At the HSE06 hybrid DFT level, InAgSeS (space group Cc, No. 9) shows a computed minimum direct energy gap of 1.22 eV and a computed electronic band gap E$_g$ with SOC included of 1.20 eV. At the HSE06 hybrid DFT level, potassium ytterbium iodide (K$_2$YbI$_4$) (space group I4/mmm, No. 139) shows a computed minimum direct energy gap of 3.06 eV, a computed electronic band gap E$_g$ with SOC included of 2.45 eV and a computed lowest direct energy gap with spin–orbit effects of 2.45 eV. According to r2SCAN+rVV10, PbKPS$_4$ (space group P2$_1$/m, No. 11) has a computed minimum direct energy gap of 2.64 eV and a computed electronic band gap E$_g$ with SOC included of 2.41 eV. At the r2SCAN meta-GGA level, CuPt-ordered AlGaAs$_2$ (space group R3m, No. 160) shows a computed minimum direct energy gap of 1.34 eV.